formula  space group  system  method  result
praseodymium oxytelluride (Pr2O2Te)  I4/mmm  temp. 300 K  r2SCAN meta-GGA  v_median of heat carriers along the axis of largest κ 1.8 km/s; κ-weighted median phonon lifetime for transport along the most conductive direction 8.2 ps
Hg1 Na2 S4 Si1  I-4  -  r2SCAN+rVV10  E above hull 35 meV/atom; energy of cohesion 3.44 eV atom⁻¹; mass per unit volume 3.52 g/cm3; formation energy with SOC -0.922 eV atom⁻¹
Ag2NiTi2Se6  P-31m  -  r2SCAN meta-GGA  average electron effective mass 1.60 m0
cesium potassium zirconium selenide CsKZrSe3  C2/c  -  r2SCAN+rVV10  electron density-of-states effective mass 3.0 m0; effective density of states in the conduction band at room temperature 1.3e+20 per cm³; energy separation between the two lowest conduction bands 0.26 eV; hole effective mass 1.3 m0; density-of-states mass md* for holes 2.3 m0; effective density of states in the valence band at room temperature 8.5e+19 per cm³